Calculated properties

Formula; Space group; Method; Unit cell volume (Z = 1) [Å³]
KSr2AcSe4; P2/m; r²SCAN+rVV10; 252.8